We ran r2SCAN+rVV10 on Cd<sub>5</sub>GeCl<sub>12</sub> (C2/m) and found that its energy above hull is 18 meV/atom, its cohesive energy is 2.80 eV/atom and its density is 3.94 g/cm³.
When dolomite-type SrSn(BO<sub>3</sub>)<sub>2</sub> is calculated with DFT-r2SCAN, the energy above hull is 0.0 meV/atom, the cohesive energy is 6.07 eV/atom, the density is 4.51 g/cm³ and the formation energy with spin-orbit coupling is -2.621 eV/atom.
When MgSc<sub>2</sub>I<sub>6</sub> (C2/m) is calculated with r2SCAN+rVV10, the energy above hull is 1 meV/atom, the cohesive energy is 3.39 eV/atom, the density is 4.79 g/cm³ and the formation energy with spin-orbit coupling is -1.264 eV/atom.
We ran r2SCAN+rVV10 on C<sub>12</sub>H<sub>18</sub>O<sub>2</sub> (P-1) and found that its energy above hull is 116 meV/atom, its cohesive energy is 4.61 eV/atom and its density is 1.34 g/cm³.